First-principles data

With DFT (PBEsol), we obtain for CsMg3ZnBiAs2 [Pmm2, #25] a V/N of 27.6 Å^3/atom.